Calculated properties

## Sr2YSbO6 (space group #225)
r2SCANh results
conventional cell volume: 568.8 Å³
number of formula units Z: 4

## Ga5N2PAs2 (space group #8)
optB88-vdW results
volume of the unit cell: 358.4 Å³
number of formula units Z: 2